Computed values

## Pt3RhO5 [Pm, monoclinic]
r2SCAN results
magnetic moment per formula unit: 0.00 μB